Simulation summary

With r²SCAN+rVV10, we obtain for LaIr [P4/mmm] a magnetic moment of 0.00 μB per formula unit.